Calculated properties

r2SCAN+rVV10 gives Ba6Bi2PS (P21/c) a DOS at the Fermi level (SOC included) of 0.39 per eV per atom.